First-principles data

K3PuO4(OH)2·2H2O (P21/c) by DFT-r2SCAN -> specific heat c_v at 298 K 0.570 J/g·K
CrYTeO6 (P-31c), neutral V_Y center, yttrium-rich environment by r2SCAN+U -> change in net magnetic moment 1 μ_B